AlBiS<sub>5</sub>Sr<sub>2</sub> in Cmc2<sub>1</sub>, No. 36 / r2SCAN (remark: signs depend on the cell's orientation) / electronic part of the linear electro-optic coefficient r<sub>51</sub> 0.02 pm/V / electronic part of the linear electro-optic coefficient r<sub>23</sub> -0.68 pm/V / electronic part of the linear electro-optic coefficient r<sub>33</sub> -0.33 pm/V / electronic part of the linear electro-optic coefficient r<sub>13</sub> 0.02 pm/V / electronic part of the linear electro-optic coefficient r<sub>42</sub> -0.72 pm/V